[DFT (PBEsol)] orthorhombic BaCaZnBi2 in Cmc21, +1.5% equibiaxial strain in (001): atomic volume = 33 Å³/atom
[r2SCAN meta-GGA] full-Heusler Ni2HfSn: imaginary part of the interband dielectric function at 3 eV = 17, imaginary part of the interband dielectric function at 5 eV = 14
[r2SCAN meta-GGA] hexagonal Sc6PdSi2 in P-62m: atomic volume = 20 Å³/atom
[r2SCAN meta-GGA] tetragonal TiTa3Mn4 in P4/mmm: bulk elastic modulus = 226 GPa